Computed values

Crystal & Symmetry & Method & Result \\
\hline
ZnRhF7 & Imma & r2SCAN meta-GGA & unit-cell volume (Z = 4) 523.4 Å³; volume per atom 14.54 Å³ \\
Ba3BeSe4 & I-43m & r2SCAN+rVV10 & unit cell volume (Z = 2) 458.2 Å³; volume per atom 28.64 Å³ \\
Ga3InP4 & Cm & GFN1-xTB (tight binding) & conventional cell volume 370.5 Å³; number of formula units Z 2 \\
In2ZrCl6 & P-31m & rev-vdW-DF2 & cell volume 286.4 Å³; number of atoms in the cell 9 \\
RuNi2Si6 & I4/mmm & DFT (PBE) & unit cell volume (18 atoms) 251.4 Å³ \\
cubic zirconium oxide sulfide & - & PET-OMAD-S (machine-learned potential) & cell volume 182.6 Å³; number of atoms in the cell 12 \\
Pb3HgTe4 & P4/mmm & r2SCAN meta-GGA & unit-cell volume (Z = 1) 266.9 Å³ \\
Ca2Cu3In & Fmmm & r2SCAN meta-GGA & cell volume (Z = 8) 1037 Å³ \\
LiSrAsS3 & P2_1/c & r2SCAN meta-GGA & conventional cell volume 567.4 Å³; number of atoms in the cell 24 \\
ordered ZnGe1.5Sn1.5O4 & P4mm & DFT-LDA & unit cell volume (16 atoms) 240.7 Å³ \\
AgCuCl2 & I-42d & DFT (PBE) & volume of the unit cell (16 atoms) 375.7 Å³; volume per atom 23.48 Å³ \\
simple cubic arsenic & - & r2SCAN+rVV10 & volume of the unit cell (1 atom) 19.59 Å³ \\